Simulation summary

[r²SCAN] TaNbMo2C2N2 (space group Pmm2): shear modulus = 246 GPa, Young's modulus = 600 GPa
[r2SCAN+rVV10 shifted to the HSE06 gap] HgCdTe2 (space group Pnma): computed onset above band gap = 0.06 eV, onset of direct absorption at 10 per μm = 2.09 eV, direct absorption at 589 nm = 10 per μm, efficiency of an ideal solar cell 0.5 μm thick by direct absorption = 30.3 %